Computed values

With PBEsol, we obtain for AlZn₃Ni₄ in No. 139 a unit cell volume (Z = 2) of 184.5 Å³.

With GFN1-xTB (tight binding), we obtain for Ga₄AlNP₄ in No. 160 a unit cell volume (hexagonal axes, 30 atoms) of 614.5 Å³ and a volume per atom of 20.48 Å³.